Calculated properties

compound & symmetry & theory & E(VB) − E(VB−1) [eV] \\
\hline
tetragonal ordered Sr$_{0.5}$Ca$_{0.5}$O & I4$_{1}$/amd, no. 141 & DFT-r2SCAN & 0.00 \\
monoclinic ZrK$_{2}$Br$_{4}$Cl$_{2}$ & C2/m, no. 12 & r2SCAN+rVV10 & 0.11 \\
TlCu2NbS4 & Ama2 & DFT-r2SCAN & 0.02 \\
monoclinic C$_{18}$H$_{16}$N$_{2}$S$_{3}$ & C2/c, no. 15 & r2SCAN+rVV10 & 0.00 \\
UO2Cl2·H2O & P21/m & r2SCAN+rVV10 & 0.00 \\
Pm(CN2)Cl & P21/m & DFT-r2SCAN & 0.00 \\
rhombohedral ScCsTe$_{2}$ & R$\bar{3}$m, no. 166 & r2SCAN+rVV10 & 0.00 \\
monoclinic C$_{6}$H$_{4}$BrClO & P2$_{1}$/c, no. 14 & r2SCAN+rVV10 & 0.00 \\